Calculated properties

r2SCAN+rVV10 gives the interface between Pt(001) and Ta2O5(111) (remark: this method failed a lab check: a work of adhesion's change between two substrates) a separation work of 1.10 J/m^2, an adhesion work (no more than twice the surface energy of the metal) of 1.10 J/m^2 and a contact angle (CA) of 124 °. DFT-r2SCAN predicts that trigonal calcium scandium ruthenium oxide CaScRuO6 (P-31c, trigonal) has a magnetization M of 0.1 μB per atom. DFT-r2SCAN gives crystalline Nb3Ru on amorphous HfSiO4 with 4.5 O/nm² between them (remark: a learned potential made the glass; this method failed its lab check) an effective work function (EWF) of 4.416 eV. r2SCAN+rVV10 with HSE06 band edges predicts that Cd vacancy in Cu2CdSnTe2S2 (Fmm2) has an ε(0/-) − E_v of 0.03 eV, an E_c − ε(0/-) of 0.53 eV, an ε(-/2-) − E_v of 0.12 eV and an E_c − ε(-/2-) of 0.44 eV.